Zn3CuSc3Si2 (P-62m), (10-10) face, thickness t = 16.6 Å
functional: r2SCAN
WF: 3.44 eV

Al3IrY10 (P63/mmc), (10-10) face, top layer Y, then 2 Al
functional: r2SCAN
WF: 3.39 eV